DFT results

1. Ce1 F6 Na1 Rb1 (P-31c, no. 163): DFT-r2SCAN energy above the convex hull 65 meV atom⁻¹, atomisation energy per atom 4.78 eV atom⁻¹, mass density 3.29 g/cm3
2. Na1 Sc1 Se2 (R-3m, no. 166): DFT-r2SCAN magnetic moment per atom 0.00 μB per atom
3. Ag1 Ga1 Sc3 (Cmcm, no. 63): DFT-r2SCAN magnetization 0.17 T, electron spin polarisation at ε<sub>F</sub> 38 %
4. C1 S4 Sc8 Se3 (R-3m, no. 166): DFT-r2SCAN (remark: metallic, and in good metals electrons carry most of the heat) bulk modulus divided by modulus of rigidity 1.53, longitudinal acoustic velocity 6.69 km s⁻¹, v<sub>t</sub> 3.95 km s⁻¹, average sound speed v<sub>avg</sub> 4.38 km s⁻¹, Debye temperature 496 K, amorphous limit of the lattice thermal conductivity 1.2 W m⁻¹ K⁻¹
5. FeTi3Sn2(PO4)6 (P1): r2SCAN+U bulk modulus divided by modulus of rigidity 1.31, longitudinal acoustic velocity 5.37 km s⁻¹, v<sub>t</sub> 3.30 km s⁻¹, average sound speed v<sub>avg</sub> 3.65 km s⁻¹, Debye temperature 460 K, amorphous limit of the lattice thermal conductivity 1.2 W m⁻¹ K⁻¹
6. Au1 Pd1 Sb4 (P2<sub>1</sub>/c, no. 14): DFT-r2SCAN ε<sub>2</sub> at 0.5 eV excluding the intraband (Drude) term 33, ε<sub>2</sub> at 0.75 eV excluding the intraband (Drude) term 20, ε<sub>2</sub> at 1 eV excluding the intraband (Drude) term 27, ε<sub>2</sub> at 1.25 eV excluding the intraband (Drude) term 46, ε<sub>2</sub> at 1.5 eV excluding the intraband (Drude) term 41, ε<sub>2</sub> at 2 eV excluding the intraband (Drude) term 34
7. Ba2YGaS5 (Cmc21): r2SCAN+rVV10 B<sub>0</sub> 47 GPa
8. KCuPdS5 (P21/m): r2SCAN shifted to the HSE06 gap refractive index n for 589 nm light polarised at 14° to the c axis 3.31, index of refraction for b-polarized light (589 nm) 3.99, n(589 nm) at 27° from the a axis 4.54